DFT results

r2SCAN+U predicts that CuFeTeO6 [P42nm] has an ab-plane effective electron mass of 0.49 m0 and a m$_e$* along c of 4.8 m0.
r2SCAN+U predicts that monoclinic Ca$_5$VO$_6$ [C2/m, no. 12] has an electron effective mass at 20° from the a axis of 0.73 m0, an effective electron mass at 20° to the ab-plane normal of 0.89 m0 and an effective electron mass in the b direction of 0.94 m0.